Calculated properties

DFT-HSE06 run on Ba1 Cu1 P1 S4 in I-4, tetragonal finished: calculated energy gap = 3.1 eV
SCAN0 run on S4 Sn1 Zr1 in P-4m2, tetragonal, uniaxially strained by -3% along [001] finished: calculated energy gap = 2.8 eV
DFT (LDA) run on Ca2 La1 O2 in R-3m, rhombohedral finished: calculated energy gap = 0.0 eV
DFT-HSE06 run on Al1 As1 P1 Tl1 in P-4m2, tetragonal finished: calculated energy gap = 0.9 eV